Computed values

Within DFT-PBEsol, orthorhombic CrB (chromium monoboride) in Cmcm is found to have a volume of the conventional unit cell of 65.08 Å³ and a number of atoms in the cell of 8.